First-principles data

Experiment gives AlIr (Pm-3m) a density of 13.709 g/cm³ (X-ray) and a = 2.977 Å (B2). We ran DFT (PBEsol) on B2 AlIr and found that its volumetric mass density is 13.61 g/cm³, its ⟨d$_{NN}$⟩ is 2.590 Å, its lattice parameter a is 2.991 Å and its mean Al-site bond distance (CN = 8) is 2.590 Å.